First-principles data

Compound & Space group & Method & Energy above hull [meV/atom] & Cohesive energy [eV/atom] & States at Fermi level [per eV per atom] & Unenhanced Sommerfeld coefficient [mJ/(mol K²)] & Density [g/cm³] \\
\hline
MnFe$_3$ & I4/mmm, no. 139 & DFT (r2SCAN) & 121 & 4.18 & 0.63 & 5.96 & 7.33 \\